DFT results

O4SiZr [P-421m, #113] by MACE-MPA-0 (machine-learned potential) => unit cell volume (Z = 2) 125.4 Å³, volume per atom 10.45 Å³
rhombohedral AlLaO3 by optB88-vdW => conventional cell volume (hexagonal axes) 334.8 Å³, number of atoms in the cell 30, volume per atom 11.16 Å³
ordered Cd0.25Zn0.75S [Pm, #6] by GGA-PBEsol => unit cell volume 164.3 Å³, number of atoms in the cell 8
FeCoPd [Imm2] by GGA-PBEsol => volume of the conventional unit cell (6 atoms) 73.77 Å³
Be13K [Fm-3c, #226] by r²SCAN+rVV10 => cell volume 1136 Å³, number of atoms in the cell 112
CuNi3 [P4/mmm, #123] by MEAM (force field) => conventional cell volume 44.51 Å³, number of atoms in the cell 4, volume per atom 11.13 Å³
Cs2InBiI6 [R-3] by GGA-PBEsol => volume of the conventional unit cell (hexagonal axes, Z = 3) 1409 Å³
Al3Pd2Pt [P4/mmm, #123] by SOGGA => volume of the conventional unit cell 84.38 Å³, number of formula units Z 1, volume per atom 14.06 Å³
CsI3 [Pnma, #62] by MACE-MPA-0 (machine-learned potential) => volume of the conventional unit cell (Z = 4) 859.8 Å³
HfPtTi2 [Ama2, #40] by MACE-MPA-0 (machine-learned potential) => unit-cell volume (Z = 4) 275.3 Å³, volume per atom 17.21 Å³
AlAs3B3P [Pm, #6] by r²SCAN => cell volume V (8 atoms) 122.9 Å³
HgS4Zn3 [P3m1, #156] by PBEsol+U => cell volume V 159.9 Å³, number of formula units Z 1, volume per atom 19.98 Å³
CrN3NbTi [Imm2, #44] by GGA-PBE => volume of the unit cell (12 atoms) 117.4 Å³
Li3CuCl4 [P-43m] by r²SCAN => conventional cell volume (8 atoms) 160.2 Å³
wurtzite AlSb [P63mc] by GGA-PBEsol => unit-cell volume 117.3 Å³, number of formula units Z 2
AlB2Ga2P5 [R3m, #160] by GGA-PBEsol => unit-cell volume (hexagonal axes) 996.7 Å³, number of formula units Z 6